Calculated properties

At the SCAN level, Si$_3$Sb$_4$ (No. 227) shows a cell volume (56 atoms) of 1453 Å³ and a volume per atom of 25.94 Å³.